yttrium chromium carbide Y2Cr2C3 in C2/m, no. 12, (1 0 0) slab, terminated by a half layer of C over Y by r2SCAN => average surface stress (f_xx + f_yy)/2 (positive in tension) 1.4 N/m
cesium praseodymium promethium sulfide Cs3PrPm2S6 in C2/m, no. 12 by r2SCAN+rVV10 shifted to the HSE06 gap => refractive index n (λ → ∞) 2.18, high-frequency relative permittivity 4.75, real refractive index (589 nm) 2.29, optical birefringence (λ → ∞) 0.076, Δn(589 nm) 0.097, Abbe number (ν_d) 13
rhombohedral boron carbide in R-3m, no. 166, point defect Si(C), site 3a at 0 0 0 by r2SCAN with HSE06 band edges (remark: further charges may be stable) => (+/0) level relative to the valence band maximum 0.90 eV, (+/0) level's depth below the conduction band minimum 1.63 eV
Rb2CuCl3 in Pnma by r2SCAN+rVV10 => d_NN(Cu–Cl) 2.32 Å, d_NN(Rb–Cl) 3.23 Å
Al5P3Se3 in Pmm2 by HSE06 + spin-orbit coupling => S_undoped(900 K) -418 μV/K
BaGa2Sn4 intermetallic in Cmmm, no. 65 by r2SCAN => cell volume per atom 27.7 Å3/atom
FePd2Cu intermetallic in P4/mmm, no. 123 by EAM (force field) => cell volume per atom 13.4 Å3/atom
Rb2Au3Tl intermetallic in Pmma, no. 51 by r2SCAN => absorption cross section per unit volume of a small sphere in water from 400 to 700 nm 24 μm²/μm³, absorption cross section per unit volume of a small sphere in water from 700 to 1350 nm 5.5 μm²/μm³
ZrZnSb2 in Amm2 by r2SCAN => cell volume per atom 22.5 Å3/atom
calcium iron nitride Ca3FeN3 in Cmcm, no. 63 by r2SCAN (remark: doubtful: so small a gap may close between the k-points) => calculated band-gap energy 0.08 eV
Co3(PO4)2·8H2O in C2/m by r2SCAN+U+rVV10 shifted to the HSE06 gap => index of refraction at 589 nm along a principal axis tilted 18° from a 1.63, refractive index at 589 nm for light polarized along b 1.63, n (λ = 589 nm, E at 33° to c) 1.66; vs experiment: refractive index 1.581 (at 589 nm, least principal value)
LaMg2In2 intermetallic in I4/mmm, no. 139 by r2SCAN => mean net atomic charge of La from Bader analysis 1.43 e, mean net atomic charge of Mg from Bader analysis 1.38 e, mean net atomic charge of In from Bader analysis -2.09 e
ZnCuP2O7 in P-1, no. 2 by r2SCAN => elastic tensor component C44 43.1 GPa, elastic tensor component C55 70.0 GPa, elastic tensor component C66 72.1 GPa, elastic tensor component C14 0.3 GPa, elastic tensor component C15 36.3 GPa, elastic tensor component C16 -0.1 GPa
barium bismuth indium oxide Ba4BiInO8 in Cmmm, no. 65 by HSE06 => ΔH_f -2.15 eV per atom
BiCu6SbSe8 in Amm2, no. 38, +1.2% biaxial strain in the (001) plane by PBEsol (remark: doubtful: the average over energy may be far from the value at the Fermi level itself, and can even change the other way) => mean density of states in a window of roughly ±0.4 eV centred on E_F 0.548 states/eV per atom
ordered Ta1.5Nb1.5S4 in Pm, no. 6 by LAK => mean density of states in a window of roughly ±0.4 eV centred on E_F 0.392 states/eV per atom
ScIrGa5 intermetallic in P4/mmm, no. 123 by WC => ΔH_f -0.54 eV per atom
Sc2NiSn2 in C2/m by r2SCAN => d_NN(Ni–Sn) 2.50 Å, d_NN(Sc–Ni) 2.93 Å, d_NN(Sc–Sn) 2.94 Å
VKOBr4 in C2, no. 5 by r2SCAN+rVV10 => occupation n_4p per Br atom 5.4, centroid of the occupied Br 4p PDOS (E_VBM = 0) -1.54 eV
YTi5 in P-62m by r2SCAN => d ln M/d ln V 7.33, B 75.0 GPa
Fe5Pt4Ni7 in Pmmm by r2SCAN-L => mean density of states in a window of roughly ±0.4 eV centred on E_F 0.790 states/eV per atom, degree of spin polarisation around E_F -58.14 %, highest spin magnetic moment among all atomic sites 3.080 μ_B
FeMgSiO4 in Pnma, no. 62 by r2SCAN+U => electron effective mass along the c axis 6.4 mₑ, m_e*[100] 17 mₑ, electron effective mass along [010] 28 mₑ
PdS2 on MoSTe by r2SCAN+rVV10 => E_b 16.95 meV Å⁻², separation between the two sheets 3.492 Å, interface dipole barrier 0.073 eV
bismuth platinum telluride BiPt2Te2 in P63/mmc, no. 194 by r2SCAN+rVV10 => bare plasma frequency ω_pl 4.17 eV, v_F,rms 6.32 ×10⁵ m/s, resistivity–mean free path product (ρλ) 18.4 ×10⁻¹⁶ Ω m², ω_p,min 3.90 eV, ω_p,max 4.29 eV, ρ × λ (best axis) 17.2 ×10⁻¹⁶ Ω m²